First-principles data

Task: estimate the r²SCAN result for Na₂SSe₃TiZn in Cm, #8.
Answer: unit cell volume (16 atoms) 387.5 Å³

Task: estimate the WC result for barium tungstate in I4₁/amd, #141.
Answer: unit cell volume (24 atoms) 458.1 Å³